Simulation summary

formula; space group; functional; DOS(EF) [per eV per atom]
Hf4NiAs; I422; r2SCAN; 1.04